formula; symmetry; method; remark; result
Cs₆NiCdO₂; P6̄m2; r²SCAN; -; magnetic moment 0.00 μB per formula unit
TaWV₂S₈; Pmm2; r²SCAN; another spin order may be lower; total magnetic moment 2.56 μB/formula unit
Tm3AsS2; Immm; r²SCAN; 4f moments left out; magnetic moment 0.00 μB/formula unit
MnAuCoNi₅; Pmmm; PBEsol; another spin order may be lower; net moment per formula unit 7.18 μB
Si₃O₄F₄; C2; r²SCAN; -; net moment per formula unit 0.00 μB
Nb3W3Mo3Mn2Fe; Imm2; LDA; another spin order may be lower; total spin moment 0.85 μB/formula unit
WVS₂Se₂; P6̄m2; PBE+D3(BJ); -; total magnetic moment 0.86 μB/formula unit
Cs₂Np₂F₁₃; P3̄; r²SCAN; -; net magnetic moment 0.00 μB/formula unit
gadolinium digermanate (Gd₂Ge₂O₇); P1; r²SCAN; -; net magnetic moment 0.00 μB/formula unit
ThBi; Pm3̄m; r²SCAN; the magnetic order is undecided; magnetic moment 0.8 μB per formula unit
LaAuSn; P6̄m2; r²SCAN; -; total magnetic moment 0.00 μB per formula unit
Bi2OS2; Cmcm; r²SCAN+D4; -; total magnetic moment per formula unit 0.00 μB
RbCdSb; Pnma; HSE06+D3; -; net moment per formula unit 0.00 μB
Sc₉Ge₁₁; Pmmn; r²SCAN; -; magnetic moment 0.00 μB/formula unit
lithium bismuthate (LiBiO₃); R3̄; r²SCAN; -; magnetic moment per formula unit 0.00 μB
GdGaOSe2; Pca21; PBE+U; -; magnetic moment per formula unit 0.00 μB
Mg4RhCu; I422; r²SCAN; -; total spin moment 0.00 μB/formula unit
V₅Cr₂C₅; C2/m; r²SCAN; -; magnetic moment 0.00 μB/formula unit
YPaSb₂; P4/nmm; r²SCAN; the magnetic order is undecided; M_tot per f.u. 0.00 μ_B
CaH(BH₄); C2/m; PBEsol; -; total magnetic moment 0.00 μB/formula unit
WCoSi; Ama2; r²SCAN; the magnetic order is undecided; total spin moment per formula unit 0.15 μB
MgRh₂H₅; I4mm; r²SCAN; -; magnetic moment per formula unit 0.00 μB
Co3Ni3Cd2C2; P4mm; PBEsol; another spin order may be lower; net moment 0.71 μB/formula unit
YGe₅; Cmcm; r²SCAN; -; net moment 0.00 μB/formula unit